Simulation summary

DFT-r2SCAN run on platinum diantimonide [Fm3̄m, no. 225] (remark: doubtful) finished: average Fermi velocity = 6.762 10⁵ m/s
DFT-r2SCAN run on Cu₃Mg [Pm3̄m, no. 221] (remark: doubtful) finished: average Fermi velocity = 10.86 10⁵ m/s
DFT (LDA) run on γ-CuTi-type TiAg, +0.8% strain applied along the [110] axis (remark: doubtful) finished: average Fermi velocity = 3.503 10⁵ m/s
AM05 run on VAu [P4/nmm], on the lattice of TiAu (remark: doubtful) finished: average Fermi velocity = 2.226 10⁵ m/s